Computed values

compound, space group, system, method, result
3C-silicon carbide, -, "+1% biaxial strain in the (111) plane, other dimensions held", DFT-PBEsol, energy difference ΔE with respect to the unstrained lattice 3.630 meV/atom; average in-plane stress (tensile positive) 5.796 GPa
InGaAl₄P₂As₄, "Cm, no. 8", +1% biaxial strain in the (100) plane, GFN1-xTB (tight binding), energy difference ΔE with respect to the unstrained lattice 1.573 meV/atom; average in-plane stress (tensile positive) 1.050 GPa
NaAlAsH, "P6₃mc, no. 186", +1% uniaxial strain along [11-20], DFT-PBEsol, energy difference ΔE with respect to the unstrained lattice 0.484 meV/atom; axial stress under uniaxial loading (tensile positive) 0.839 GPa
ordered MgBr₀.₅I₁.₅, "Pm, no. 6", +3% uniaxial strain along [010], rVV10, energy difference ΔE with respect to the unstrained lattice 3.486 meV/atom; axial stress under uniaxial loading (tensile positive) 1.112 GPa
delafossite silver aluminum oxide, "R-3m, no. 166", -0.5% biaxial strain in the (0001) plane, PET-OMat-S+D3(BJ) (machine-learned potential), energy difference ΔE with respect to the unstrained lattice 0.635 meV/atom; average in-plane stress (tensile positive) -1.869 GPa
wurtzite zinc(II) oxide, -, +3% shear strain between [1-100] and [11-20], DFT-PBEsol, energy difference ΔE with respect to the unstrained lattice 1.299 meV/atom; tangential stress 1.180 GPa
CoNiW₂P₄, "P-3m1, no. 164", +3% shear strain between [0001] and [1-100], SevenNet-0 (machine-learned potential), energy difference ΔE with respect to the unstrained lattice 3.354 meV/atom; tangential stress 2.680 GPa
Zn₆S₂TeSe₃, "P1, no. 1", -0.75% uniaxial strain along [001], DFT-PBEsol, energy difference ΔE with respect to the unstrained lattice 0.318 meV/atom; axial stress under uniaxial loading (tensile positive) -0.610 GPa